Computed values

With r²SCAN+rVV10, we obtain for BaAgAuGeS4 (space group #5) an isochoric heat capacity (50 K) of 76.0 J/(mol K), an isochoric heat capacity (100 K) of 124.0 J/(mol K), an isochoric heat capacity (200 K) of 168.8 J/(mol K), an isochoric heat capacity (298 K) of 184.0 J/(mol K), an isochoric heat capacity (600 K) of 195.2 J/(mol K) and an isochoric heat capacity (1000 K) of 197.6 J/(mol K).

With DFT (r2SCAN), we obtain for Y7Zn (space group #123) an energy above hull of 41 meV/atom, a cohesive energy of 3.85 eV/atom, a states at Fermi level of 0.94 per eV per atom, an unenhanced Sommerfeld coefficient of 17.76 mJ/(mol K²) and a density of 4.64 g/cm³.

With DFT (r2SCAN), we obtain for YHfPt2 (space group #11) an energy above hull of 71 meV/atom, a cohesive energy of 6.68 eV/atom, a states at Fermi level of 0.42 per eV per atom, an unenhanced Sommerfeld coefficient of 4.00 mJ/(mol K²), a density of 13.41 g/cm³ and a formation energy with spin-orbit coupling of -1.200 eV/atom.

With DFT (r2SCAN), we obtain for CaBi(AsO4)2 (space group #82) an energy above hull of 73 meV/atom, a cohesive energy of 4.42 eV/atom, a states at Fermi level of 0.45 per eV per atom, an unenhanced Sommerfeld coefficient of 12.6 mJ/(mol K²), a density of 6.07 g/cm³ and a formation energy with spin-orbit coupling of -1.640 eV/atom.

Calculations on a (100)-oriented slab of Mn2ZrGe2 (slab thickness of about 8 Å, indexed in the ordered cell, Mn atoms nearest the surface replaced with Ti) with PBEsol+DMFT yield an electronic heat capacity coefficient γ of 14.935 mJ/(mol K²).

Calculations on Ti3IrS6 (space group #148) with DFT (r2SCAN) yield an energy above hull of 20 meV/atom, a cohesive energy of 5.23 eV/atom, a states at Fermi level of 0.48 per eV per atom, an unenhanced Sommerfeld coefficient of 11.2 mJ/(mol K²), a density of 5.12 g/cm³ and a formation energy with spin-orbit coupling of -1.336 eV/atom.

With DFT (r2SCAN), we obtain for Fe15Ir (space group #221) an energy above hull of 0.0 meV/atom, a cohesive energy of 4.87 eV/atom, a states at Fermi level of 0.73 per eV per atom, an unenhanced Sommerfeld coefficient of 27.7 mJ/(mol K²), a density of 8.94 g/cm³ and a formation energy with spin-orbit coupling of -0.049 eV/atom.

With DFT (r2SCAN), we obtain for Mg5Ni4Ag (space group P4/mmm) an energy above hull of 52 meV/atom, a cohesive energy of 3.11 eV/atom, a states at Fermi level of 0.32 per eV per atom, an unenhanced Sommerfeld coefficient of 7.5 mJ/(mol K²) and a density of 5.28 g/cm³.

With DFT (r2SCAN), we obtain for C14 TaMn2 an isochoric heat capacity (50 K) of 15.6 J/(mol K), an isochoric heat capacity (100 K) of 42.6 J/(mol K), an isochoric heat capacity (200 K) of 63.3 J/(mol K), an isochoric heat capacity (298 K) of 69.3 J/(mol K), an isochoric heat capacity (600 K) of 73.5 J/(mol K) and an isochoric heat capacity (1000 K) of 74.4 J/(mol K).

Calculations on VRhCoNi (space group #47) with PBEsol+DMFT yield an electronic heat capacity coefficient γ of 19.156 mJ/(mol K²).

With PBEsol+DMFT at 600 K with a fixed double counting, we obtain for YFeGeH (space group #129) (double counting: fixed, bands: pbesol, kelvin: 600) a magnetic ions' share of the states at the poorer edge of the gap by DMFT, taken as 0 if there is no gap or a wide band sets it of 0.00 % and an electronic heat capacity coefficient by DMFT of 26.8 mJ/(mol K²).

Calculations on G-phase Hf6Co7Al16 with DFT (r2SCAN) yield an isochoric heat capacity (50 K) of 119 J/(mol K), an isochoric heat capacity (100 K) of 325 J/(mol K), an isochoric heat capacity (200 K) of 557 J/(mol K), an isochoric heat capacity (298 K) of 638 J/(mol K), an isochoric heat capacity (600 K) of 702 J/(mol K) and an isochoric heat capacity (1000 K) of 716 J/(mol K).

Calculations on glassy Sb30Se41S29 with r²SCAN+rVV10 (remark: a learned potential made the glass) yield a vibrational entropy at 300 K of 4.93 k_B per atom and a zero-point energy of 27.3 meV/atom.

Calculations on Ba2Hf7O16 (space group R-3) with DFT (r2SCAN) yield a vibrational entropy (50 K) of 38 J/(mol K), a vibrational entropy (100 K) of 138 J/(mol K), a vibrational entropy (200 K) of 345 J/(mol K), a vibrational entropy (298 K) of 522 J/(mol K), a vibrational entropy (600 K) of 902 J/(mol K) and a vibrational entropy (1000 K) of 1208 J/(mol K).

With PBEsol+DMFT, we obtain for RuNi4 (space group #71) an electronic heat capacity coefficient γ of 27.015 mJ/(mol K²).

With DFT (r2SCAN), we obtain for HfPt9Ga2 (space group #123) an energy above hull of 4 meV/atom, a cohesive energy of 5.97 eV/atom, a states at Fermi level of 0.58 per eV per atom, an unenhanced Sommerfeld coefficient of 16.4 mJ/(mol K²), a density of 18.72 g/cm³ and a formation energy with spin-orbit coupling of -0.678 eV/atom.

With PBEsol+DMFT, we obtain for VNi (space group #166) an electronic heat capacity coefficient γ of 5.702 mJ/(mol K²).

With DFT (r2SCAN), we obtain for Sc8CuC4 (space group #87) an energy above hull of 106 meV/atom, a cohesive energy of 5.57 eV/atom, a states at Fermi level of 0.49 per eV per atom, an unenhanced Sommerfeld coefficient of 15.1 mJ/(mol K²) and a density of 3.58 g/cm³.

Calculations on SrMg4Au2 (space group P42/mnm) with DFT (r2SCAN) yield an energy above hull of 0.0 meV/atom, a cohesive energy of 2.75 eV/atom, a states at Fermi level of 0.39 per eV per atom, an unenhanced Sommerfeld coefficient of 6.44 mJ/(mol K²), a density of 6.01 g/cm³ and a formation energy with spin-orbit coupling of -0.550 eV/atom.

Calculations on BaCd (space group #221) with r²SCAN, harmonic yield a ratio of the lowest phonon gap's upper edge to its lower (1 if there is no gap) by r2SCAN of 1, a zero-point energy by r2SCAN of 11.3 meV per atom and a vibrational entropy at 298 K by r2SCAN of 114.2 J/(mol K).

With DFT-PBEsol, we obtain for MgSeO (space group #198) a mean electronic relative permittivity of 8.137, a mean linear thermal expansion coefficient at 300 K of 12.60 10⁻⁶/K, a mean Grüneisen parameter at 300 K of 1.312, a heat capacity at constant pressure at 300 K of 65.91 J/(mol K), an entropy at 298.15 K of 75.90 J/(mol K) and a long-wavelength refractive index (mean over directions) of 2.853.

With DFT (r2SCAN), we obtain for LiSr2PtN2 (space group #47) an energy above hull of 0.0 meV/atom, a cohesive energy of 4.13 eV/atom, a states at Fermi level of 0.15 per eV per atom, an unenhanced Sommerfeld coefficient of 2.16 mJ/(mol K²), a density of 6.02 g/cm³ and a formation energy with spin-orbit coupling of -0.726 eV/atom.

With r²SCAN+rVV10, we obtain for NbO2I (space group #62) an isochoric heat capacity (50 K) of 21.6 J/(mol K), an isochoric heat capacity (100 K) of 44.4 J/(mol K), an isochoric heat capacity (200 K) of 68.8 J/(mol K), an isochoric heat capacity (298 K) of 80.4 J/(mol K), an isochoric heat capacity (600 K) of 93.6 J/(mol K) and an isochoric heat capacity (1000 K) of 97.2 J/(mol K).

With DFT (r2SCAN), we obtain for Sc8Mo (space group #139) an energy above hull of 141 meV/atom, a cohesive energy of 4.06 eV/atom, a states at Fermi level of 1.06 per eV per atom, an unenhanced Sommerfeld coefficient of 22.59 mJ/(mol K²) and a density of 3.62 g/cm³.

With r²SCAN+U+rVV10, we obtain for TlAg2MnBr6 (space group #146) an energy above hull of 60 meV/atom, a states at Fermi level of 0.49 per eV per atom, an unenhanced Sommerfeld coefficient of 11.7 mJ/(mol K²), a density of 5.61 g/cm³ and a formation energy with spin-orbit coupling of -0.694 eV/atom.

With DFT (r2SCAN), we obtain for MgZn7 (space group Fm-3m) an energy above hull of 93 meV/atom, a cohesive energy of 1.48 eV/atom, a states at Fermi level of 0.29 per eV per atom, an unenhanced Sommerfeld coefficient of 5.52 mJ/(mol K²) and a density of 6.65 g/cm³.

With DFT (r2SCAN), we obtain for EuDy2S4 (space group #62) a vibrational entropy (50 K) of 30.1 J/(mol K), a vibrational entropy (100 K) of 86.1 J/(mol K), a vibrational entropy (200 K) of 177.1 J/(mol K), a vibrational entropy (298 K) of 240.1 J/(mol K), a vibrational entropy (600 K) of 357.7 J/(mol K) and a vibrational entropy (1000 K) of 445.9 J/(mol K).

With DFT (r2SCAN), we obtain for Co7Pt (space group #225) an energy above hull of 49 meV/atom, a cohesive energy of 4.85 eV/atom, a states at Fermi level of 0.81 per eV per atom, an unenhanced Sommerfeld coefficient of 15.28 mJ/(mol K²), a density of 10.9 g/cm³ and a formation energy with spin-orbit coupling of -0.009 eV/atom.

Calculations on CsCl-type ScCd with DFT (r2SCAN) yield a vibrational entropy (50 K) of 12.0 J/(mol K), a vibrational entropy (100 K) of 32.2 J/(mol K), a vibrational entropy (200 K) of 61.4 J/(mol K), a vibrational entropy (298 K) of 80.2 J/(mol K), a vibrational entropy (600 K) of 114.2 J/(mol K) and a vibrational entropy (1000 K) of 139.6 J/(mol K).

As measured, AgAuTe4 (P2/c) has a density of 8.16 g/cm³ (sylvanite, from specific gravity). Calculations on AgAuTe4 (space group #13) with r²SCAN+rVV10 yield an energy above hull of 0.0 meV/atom, a cohesive energy of 2.91 eV/atom, a states at Fermi level of 0.04 per eV per atom, an unenhanced Sommerfeld coefficient of 0.60 mJ/(mol K²), a density of 7.95 g/cm³ and a formation energy with spin-orbit coupling of -0.075 eV/atom.

Calculations on Ba5Mg4Au4 (space group #87) with DFT (r2SCAN) yield an energy above hull of 32 meV/atom, a cohesive energy of 2.88 eV/atom, a states at Fermi level of 0.74 per eV per atom, an unenhanced Sommerfeld coefficient of 22.8 mJ/(mol K²), a density of 6.52 g/cm³ and a formation energy with spin-orbit coupling of -0.526 eV/atom.

When Ta2C (P-3m1) is measured, the heat capacity is 60.95 J/(mol K) (298.15 K). Calculations on Ta2C (tantalum hemicarbide) (space group #60) with DFT (r2SCAN) yield an isochoric heat capacity (50 K) of 14.1 J/(mol K), an isochoric heat capacity (100 K) of 34.5 J/(mol K), an isochoric heat capacity (200 K) of 50.4 J/(mol K), an isochoric heat capacity (298 K) of 59.4 J/(mol K), an isochoric heat capacity (600 K) of 69.9 J/(mol K) and an isochoric heat capacity (1000 K) of 72.9 J/(mol K).